Simulation summary

Mn3SnN in P-4m2, No. 115 / PBE / cell volume: 61.02 Å³ / number of atoms in the cell: 5 / volume per atom: 12.20 Å³
Cs2AuI in R3m, No. 160 / PBEsol / unit cell volume (hexagonal axes, 12 atoms): 598.0 Å³
Ag2CuTaTe4 in P-42m / r²SCAN+rVV10 / cell volume V: 237.5 Å³ / number of atoms in the cell: 8
Ga4SnAs2Se in I-42m / r2SCAN / cell volume: 396.5 Å³ / number of atoms in the cell: 16